Compound & Symmetry & Case & Theory & Remark & Result \\
\hline
Ag1 O4 V1 Zn1 & I4̄, No. 82 & - & r²SCAN & signs depend on the cell's orientation & piezoelectric stress coefficient e14 -0.14 C/m2; piezoelectric stress coefficient e15 0.02 C/m2; piezoelectric stress coefficient e31 0.11 C/m2; piezoelectric stress coefficient e36 -0.39 C/m2 \\
SrYScTe4 & P2/m & at 300 K & r2SCAN+rVV10 & - & heat-carrier mean free path (median) 22 nm; median v_g of heat-carrying phonons 1.6 km s⁻¹; κ-weighted median phonon relaxation time 15 ps \\
C12H11Br2CuN3 & P21 & - & HSE & - & largest magnitude of the magnetisation integrated over one Cu-centred atomic sphere 0.68 Bohr magnetons \\
glassy hafnium silicon oxide (Si/(Hf+Si) = 0.42) & - & - & r2SCAN+rVV10 & a learned potential made the glass & harmonic vibrational heat capacity per unit mass at 500 K 0.429 J/(g K); harmonic vibrational heat capacity per unit mass at 600 K 0.450 J/(g K) \\
Hf1 Rh2 Sc1 & P4/mmm, No. 123 & - & r²SCAN & - & modulus of the hafnium nuclear quadrupole coupling e²Qq/h 42.9 MHz; highest nuclear quadrupole resonance frequency of hafnium 9.20 MHz; main component V_zz of the EFG tensor at Rh -1.23 ×10²¹ V/m²; η of the EFG at Rh 0.27 \\
Br4 Cl2 K2 V1 & C2/m, No. 12 & - & r2SCAN+U+rVV10 & - & K 3p orbital occupancy per atom 6.0; mean energy of the filled potassium 3p states measured from the valence band edge -12.17 eV; V 3d orbital occupancy per atom 3.4; mean energy of the filled vanadium 3d states measured from the valence band edge -2.52 eV; Br 4p orbital occupancy per atom 5.5; mean energy of the filled bromine 4p states measured from the valence band edge -1.47 eV \\
NaInNpCl6 & P-31c & - & r2SCAN+U & - & In 5s orbital occupancy per atom 1.9; mean energy of the filled indium 5s states measured from the valence band edge -1.74 eV; In 5p orbital occupancy per atom 0.6; Np 6d orbital occupancy per atom 2.1; Np 5f orbital occupancy per atom 3.8; mean energy of the filled neptunium 5f states measured from the valence band edge -1.70 eV \\
Al1 As1 Mg1 O5 & C2/c, No. 15 & - & r²SCAN & - & O 2p orbital occupancy per atom 5.1; mean energy of the filled oxygen 2p states measured from the valence band edge -3.30 eV \\
double perovskite K₂NaAlH₆ & - & - & r²SCAN & - & calculated min. direct gap 3.46 eV \\
PdNiCu2 & R-3m & (10-10) surface, 6.7 Å film & HSE & - & calculated bandgap energy 0.0 eV \\
In2TeO6 & P321 & interstitial O & r2SCAN with HSE06 band edges & - & zero-phonon line energy E_ZPL for capture of a hole by the defect with charge 0 1.66 eV; d_FC (hole capture, initial charge state 0) 0.96 eV; classical hole capture barrier from the configuration coordinate diagram (initial charge 0) 0.13 eV; PL peak position for radiative hole capture by the 0 charge state 0.71 eV \\
Ag2 Eu1 Ge1 Si1 & I4mm, No. 107 & - & r²SCAN & - & ΔH_f -0.4 eV per atom \\
Bi2 Mg1 P2 Pt7 & I4/mmm, No. 139 & - & r²SCAN & - & hyperbolic bandwidth 0.00 eV; absorptive part ε_2 of the interband dielectric function averaged from 800 to 2500 nm 46 \\
Al3 In1 S6 & Cm, No. 8 & - & r2SCAN+D4 & without LO-TO splitting & highest-frequency Γ mode without LO–TO splitting 525 1/cm \\
Ag1 Bi1 O2 & P2₁/m, No. 11 & CB electrons & HSE06 with spin–orbit coupling & - & peak relaxation-time-normalized power factor at room temperature with S at least 100 μV K⁻¹ in absolute value 2.9 ×10¹⁰ W/(m K² s); peak relaxation-time-normalized power factor at 600 K with S at least 100 μV K⁻¹ in absolute value 7.9 ×10¹⁰ W/(m K² s); peak relaxation-time-normalized power factor at 900 K with S at least 100 μV K⁻¹ in absolute value 19 ×10¹⁰ W/(m K² s) \\
Br2 Cl1 Y2 & C2/m, No. 12 & - & HSE & - & calculated bandgap energy 1.2 eV \\
B1 MgSe & - & nitrogen replacing selenium & r2SCAN with HSE06 band edges & further charges may be stable & ε(0/-) − E_v 0.51 eV; E_c − ε(0/-) 2.14 eV \\
EuTiO3 & Pm-3m & - & r2SCAN+rVV10 & - & cohesive energy E_coh 6.70 eV per atom \\
Ag2 Ni2 O6 Rh1 & C2/m, No. 12 & - & r2SCAN+U & - & O 2p orbital occupancy per atom 4.9; O 2p-band center vs. E_F (occupied states) -4.06 eV \\
Al3 Fe4 & I4/mmm, No. 139 & - & BLYP & doubtful: it includes the strain energy of another functional's geometry & ΔH_f -0.2 eV per atom \\
Fe1 Mg1 O8 Sn2 Zn2 & P222₁, No. 17 & - & r2SCAN+U & - & magnetic moment 0.0 Bohr magnetons per atom \\
Au1 Rb1 Sb1 Tl1 & Amm2, No. 38 & - & r2SCAN+rVV10 & - & first-neighbor distance r(Au–Sb) 2.63 Å; first-neighbor distance r(Au–Tl) 3.14 Å; first-neighbor distance r(Rb–Au) 3.51 Å \\
Pd1 Pt1 Tc6 & P6̄m2, No. 187 & - & r²SCAN & - & PDOS(E_F) of technetium 4d orbitals per eV per atom of Tc 0.39; PDOS(E_F) of palladium 4d orbitals per eV per atom of Pd 0.11; PDOS(E_F) of platinum 5d orbitals per eV per atom of Pt 0.11 \\
C6 F4 O2 & P2₁/c, No. 14 & - & r2SCAN+rVV10 & - & mean atoms-in-molecules (AIM) charge on C 0.81 e; mean atoms-in-molecules (AIM) charge on O -1.12 e; mean atoms-in-molecules (AIM) charge on F -0.65 e \\
Co1 Pt2 Rh6 & C2/m, No. 12 & - & r²SCAN & - & site-resolved magnetic moment (Co) 2.31 Bohr magnetons; site-resolved magnetic moment (Pt) 0.15 Bohr magnetons \\
a-SiZnO₃ on a GaN substrate & - & - & r2SCAN with hybrid band edges & a learned potential made the glass; this method failed a lab check: barrier for electrons & conduction band offset (insulator relative to the semiconductor) 1.745 eV \\
Al1 Er2 Ni2 & Immm, No. 71 & - & r²SCAN & - & ΔH_f -0.6 eV per atom \\
MoSnS2Se2 & R3m & at 3 GPa & HSE06+D3(BJ) & doubtful & calculated bandgap energy 0.4 eV \\
La5In3 & I4/mcm & - & r²SCAN & - & ρ 6.50 g/cm^3 \\
Nd2 O2 Os1 P2 Ru1 & P4̄m2, No. 115 & - & r²SCAN & - & mean atomic volume 17 A^3/atom \\
Al1 Mg5 Ni6 & Immm, No. 71 & - & r²SCAN & - & calculated bandgap energy 0.0 eV \\
CaPb7Al16Te32 & I422 & - & HSEsol & - & magnetic moment 0.0 Bohr magnetons per atom \\